Simulation summary

monoclinic Cd2 Cu1 In1 S4 (space group Cm) was studied in the study of doping limits (r2SCAN, against HSE06's band edges), where its n-type dopability limit below the conduction-band minimum (CBM) equals -0.11 eV, its E_pin(p-type) − E_VBM equals 0.44 eV and its minimum of the electron and hole doping limits equals -0.11 eV.
Within hybrid DFT (HSE06), H_i migration in silicon(IV) oxide (SiO2) (α-quartz, 1- charge state) (remark: this method missed its lab check) is found to have a barrier height for migration in the [0 0 1] direction of 0.26 eV.
monoclinic Ba2 O2 S2 Si1 (space group P2_1/m) was studied in DFT (r2SCAN), where its average volume per atom equals 22.1 Å^3/atom.
Within r2SCAN+rVV10, NaHoS2(10-14) (R-3m) deposited on AgCuS(010) (Cmcm) is found to have an interfacial work of separation of 0.488 J m⁻², a shortest distance across the interface of 2.81 Å and an interfacial dipole shift of 0.261 eV.
Within DFT (r2SCAN), tetragonal Ba3 O5 Sc2 Te1 (space group P4/mmm) (at a temperature of 300 K) is found to have a cubic-to-harmonic force ratio in percent at classical thermal displacements of 15, a percentage of the inverse lifetime of heat-carrying phonons due to four-phonon collisions of 10 and a percentage contribution of tunneling to thermal conductivity of 6.
trigonal Fe1 Mo1 O6 Pa1 (space group P-31c) was studied in r2SCAN+U, where its Mo–O nearest-neighbor distance equals 2.03 Å, its Fe–O nearest-neighbor distance equals 2.09 Å and its Pa–O nearest-neighbor distance equals 2.18 Å.
Within DFT (r2SCAN), rhombohedral Al1 N2 Sc1 (space group R3m) is found to have an average volume per atom of 12.5 Å^3/atom.
cubic Ba2 Lu1 O6 Rh1 (space group Fm-3m) was studied in hybrid DFT (HSE06), where its calculated minimum vertical gap between the valence and conduction bands equals 1.31 eV.
monoclinic Ba4 O12 Pt3 Y1 (space group C2/m) was studied in DFT (r2SCAN), where its formation energy equals -2.12 eV per atom.
cubic Cr1 Sb1 Se1 (space group P2_13) was studied in PBEsol+DMFT, where its largest long-lived d-shell local moment in the paramagnetic state equals 3.519 μB and its max. instantaneous d moment equals 3.711 μB.
Holes in Sr4CaS5 (space group I4/mmm) was studied in r2SCAN + SOC, where its peak thermoelectric power factor per relaxation time at 300 K equals 8.2 ×10¹⁰ W/(m K² s), its peak thermoelectric power factor per relaxation time at 600 K equals 25 ×10¹⁰ W/(m K² s) and its peak thermoelectric power factor per relaxation time at 900 K equals 47 ×10¹⁰ W/(m K² s).
Within DFT (r2SCAN), monoclinic Ba4 Ir3 O12 Sr1 (space group C2/m) is found to have an electric field gradient V_zz at Sr of -4.01 ×10²¹ V/m², a η of the EFG at Sr of 0.54, a magnitude of e²qQ/h at the Sr site of 29.6 MHz and a maximum strontium nuclear quadrupole resonance (NQR) frequency of 4.81 MHz.
Within r2SCAN+U, monoclinic Br6 Pu1 Rb3 (space group P2_1/c) is found to have a formation energy of -2.03 eV per atom.
monoclinic Fe2 I8 Rb1 (space group C2/m) was studied in r2SCAN+U+rVV10, where its energy above hull (E_hull) equals 150 meV per atom, its density equals 3.89 g/cm^3 and its ΔE_f with SOC equals -0.408 eV per atom.
Within r2SCAN+U+rVV10, MnInPuCl6 (space group P-31c) is found to have a net magnetization of 0.00 Bohr magnetons per atom.
Within r2SCAN+U, tetragonal Cu1 Mn1 O6 W1 (space group P4_2nm) is found to have a 3d orbital population per Cu atom (occupied states) of 9.1, a normalized first moment of the occupied Cu 3d projected density of states about the VBM of -3.75 eV, a 3d orbital population per Mn atom (occupied states) of 4.8, a normalized first moment of the occupied Mn 3d projected density of states about the VBM of -4.57 eV, a 5d orbital population per W atom (occupied states) of 3.0 and a normalized first moment of the occupied W 5d projected density of states about the VBM of -5.09 eV.